r²SCAN+U predicts that LiFeAlF₆ (space group P4₂nm, No. 102) has a total magnetic moment per atom of 0.44 μB/atom.

r²SCAN+rVV10 predicts that K8Hf4(O2)F22 (space group P-1) has a total magnetic moment per atom of 0.00 μB/atom.

r2SCAN gives Sc₂O₂Te (space group P3̄m1, No. 164) a total magnetic moment per atom of 0.00 μB/atom.

r2SCAN predicts that thulium pyrosilicate (Tm₂Si₂O₇) (space group C2/m, No. 12) (remark: 4f moments left out) has a total magnetic moment per atom of 0.00 μB/atom.